Calculations on NaCl-type thorium nitride with r2SCAN yield a Th 6d contribution to N(EF) in states per eV per Th atom of 0.56, a Th 5f contribution to N(EF) in states per eV per Th atom of 0.37 and a N 2p contribution to N(EF) in states per eV per N atom of 0.066.
Calculations on Na8Cu5O10 in Cm, No. 8 with r²SCAN shifted to the HSE06 gap yield a zero-frequency electronic refractive index of 2.17, an electronic dielectric constant of 4.69, an optical anisotropy Δn in the long-wavelength limit of 0.997, an optical birefringence at 589 nm of 1.174 and a lowest photon energy with direct absorption coefficient α_dir ≥ 1 μm⁻¹ of 1.84 eV.